Calculated properties

SrZrO3 (space group #63)
functional: DFT-PBEsol
unit cell volume: 548.3 Å³
number of formula units Z: 8

SrMgPdGe2 (space group #22)
functional: DFT-HSE06
unit cell volume (Z = 4): 417.3 Å³

VPd5 (space group Amm2)
functional: DFT-r2SCAN
unit cell volume: 176.4 Å³
number of atoms in the cell: 12

Hg2MoSe2 (space group #164)
functional: HSEsol
unit cell volume (Z = 2): 216.9 Å³

V4Ni2C (space group #227)
functional: DFT-PBE
unit cell volume (Z = 16): 1299 Å³

wurtzite ZnTe
functional: AM05
unit cell volume: 117.2 Å³
number of atoms in the cell: 4

K2BrCl (space group #123)
functional: optB88-vdW
unit cell volume: 114.5 Å³
number of formula units Z: 1

Si (space group #12)
functional: PET-OMat-S (machine-learned potential)
unit cell volume (16 atoms): 339.8 Å³

WCu2Zn (space group #123)
functional: DFT-PBEsol
unit cell volume: 51.48 Å³
number of formula units Z: 1

Y3MgRh8 (space group #160)
functional: DFT-r2SCAN
unit cell volume (hexagonal axes, Z = 3): 618.5 Å³

Sc2InS (space group #166)
functional: DFT-HSE06
unit cell volume (hexagonal axes, Z = 3): 249.2 Å³

InGa3 (space group I4/mmm)
functional: DFT-PBEsol
unit cell volume: 158.3 Å³
number of formula units Z: 2

HfZrGe2O8 (space group #89)
functional: r2SCAN+rVV10
unit cell volume (12 atoms): 122.0 Å³

V2WHfN4 (space group #156)
functional: DFT-PBEsol
unit cell volume (16 atoms): 154.0 Å³

CsH2As (space group #38)
functional: DFT-PBEsol
unit cell volume: 177.1 Å³
number of formula units Z: 2

wurtzite AlN
functional: DFT (LDA)
unit cell volume (Z = 2): 41.01 Å³